Calculated properties

| crystal | space group | theory | result |
|---|---|---|---|
| Y4ZrSi | C2/m, No. 12 | DFT-r2SCAN | unit cell volume (48 atoms) 1346 Å³ |
| AgPbCl3 | Cm | r²SCAN+rVV10 | unit cell volume 276.2 Å³; number of atoms in the cell 10; volume per atom 27.62 Å³ |
| GePtO4 | I41md, No. 109 | DFT-r2SCAN | cell volume (24 atoms) 242.7 Å³ |
| Sr2SeS2 | C2/m, No. 12 | DFT-PBEsol | cell volume 262.9 Å³; number of atoms in the cell 10 |
| La8Ge5Bi | I-4, No. 82 | DFT-r2SCAN | volume of the conventional unit cell (Z = 2) 852.0 Å³ |
| zinc silicate (Zn2SiO4) | Fd-3m, No. 227 | PET-OMat-S (machine-learned potential) | volume of the unit cell (56 atoms) 562.8 Å³ |
| MgRhCuGa | F-43m, No. 216 | PET-OMAD-S (machine-learned potential) | cell volume 219.1 Å³; number of formula units Z 4 |
| MoAl | P4/nmm, No. 129 | HISS | unit cell volume (Z = 2) 59.97 Å³; volume per atom 14.99 Å³ |
| MgAl2I8 | C2/m | r²SCAN+rVV10 | unit cell volume (Z = 2) 867.5 Å³; volume per atom 39.43 Å³ |
| wolframite-type ScTaO4 | P2/c | MACE-MPA-0 (machine-learned potential) | conventional cell volume (12 atoms) 143.7 Å³ |
| Li2TeF6 | P-31m | DFT (LDA) | unit-cell volume 97.97 Å³; number of formula units Z 1; volume per atom 10.89 Å³ |
| TlSb(BO3)2 | R-3, No. 148 | DFT-PBEsol | cell volume V (hexagonal axes) 399.6 Å³; number of formula units Z 3 |